DFT results

Compound & Space group & Method & Energy above the convex hull [meV/atom] & E$_{coh}$ [eV atom⁻¹] & Crystal density [g/cm3] & E$_{form}$ (SOC) [eV atom⁻¹] \\
\hline
half-Heusler TaFeSb & F$\bar{4}$3m & r2SCAN & 0.0 & 5.24 & 11.51 & -0.183 \\